DFT results

We ran r2SCAN meta-GGA on Nb2CrFe [P4/mmm] and found that its T_MFA is 641 K and its Curie-Weiss temperature θCW is 625 K.

We ran r²SCAN+rVV10, from the Fermi surface on Ta3AlC [Cmcm] and found that its mean plasma energy ħω_p is 3.63 eV.